Calculated properties

We ran SCAN+rVV10 on LiNb3O8 in Cm and found that its unit cell volume is 315.7 Å³ and its number of formula units Z is 2.